compound  space group  case  functional  heat of formation [eV/atom]
cubic LiPt3O4  Pm-3n  -  r²SCAN  -0.9
cubic Ir2AlSi  Fm-3m  NSP calculation  r²SCAN  -0.6
hexagonal Na5Li  P-6m2  -  r²SCAN  0.0
rhombohedral Li5Cd2  R-3m  -  PBEsol  -0.2
rhombohedral K2TlSbO3  R3  -  r2SCAN+rVV10  -1.5
cubic ZrV3  Fm-3m  -  PBEsol  0.2
tetragonal Na2HgSe2  I4/mmm  -  PBEsol  -0.7
tetragonal PbGa2S4  I-4  -  r²SCAN  -0.8
AgSe  P63/mmc  -  r²SCAN  0.0
hexagonal KLi2CuS2  P-6m2  -  PET-OMat-S (machine-learned potential)  -0.5
orthorhombic NaV3O6  Cmcm  -  r2SCAN+U  -2.4
V3P  Pm-3n  -  r²SCAN  -0.7